PBEsol+DMFT gives CuIn₂O₆Pt in R3 (at the lattice parameters of CuBi₂PtO₆) a largest long-lived d-shell local moment in the paramagnetic state of 0.946 Bohr magnetons and a largest instantaneous d-electron local moment of 0.984 Bohr magnetons. PBEsol+DMFT predicts that Ge₃Ir₄V in I4/mmm has a largest long-lived d-shell local moment in the paramagnetic state of 1.392 Bohr magnetons, a largest instantaneous d-electron local moment of 2.188 Bohr magnetons and a quasiparticle mass renormalisation of 2.447. PBEsol+DMFT predicts that Cs₂F₆LiRh in P3̄m1 has a largest long-lived d-shell local moment in the paramagnetic state of 0.044 Bohr magnetons and a largest instantaneous d-electron local moment of 0.807 Bohr magnetons. PBEsol+DMFT gives Hf₆N₇Ti in R3̄m a largest long-lived d-shell local moment in the paramagnetic state of 0.095 Bohr magnetons and a largest instantaneous d-electron local moment of 1.429 Bohr magnetons. PBEsol+DMFT predicts that CsCl-type CoSi in Pm-3m has a largest long-lived d-shell local moment in the paramagnetic state of 0.257 Bohr magnetons, a largest instantaneous d-electron local moment of 1.311 Bohr magnetons and a quasiparticle mass renormalisation of 1.446. PBEsol+DMFT predicts that KFe2IO6 in R3 has a largest long-lived d-shell local moment in the paramagnetic state of 4.691 Bohr magnetons and a largest instantaneous d-electron local moment of 4.719 Bohr magnetons. PBEsol+DMFT gives Al₅AuMn₄ in P4/mmm a largest long-lived d-shell local moment in the paramagnetic state of 2.234 Bohr magnetons and a largest instantaneous d-electron local moment of 2.740 Bohr magnetons. PBEsol+DMFT gives rock-salt TiC in Fm-3m (-0.5% uniaxial strain along [110]) a largest long-lived d-shell local moment in the paramagnetic state of 0.000 Bohr magnetons, a largest instantaneous d-electron local moment of 1.484 Bohr magnetons and a quasiparticle mass renormalisation of 1.038.